Crystal; Space group; Method; Remark; Result
Tl2MnSnTe4; I-42m; r2SCAN+rVV10; -; "modulus of rigidity (G) 15 GPa; Young's modulus E 37 GPa"
monoclinic Ba3VO3(BO3); P2_1; r2SCAN+U; the magnetic order is undecided; "maximum atomic magnetic moment μ_max 1.38 μB; magnetic polarization J 0.13 T; E(lowest non-FM order) − E(FM) 0.0 meV per magnetic atom"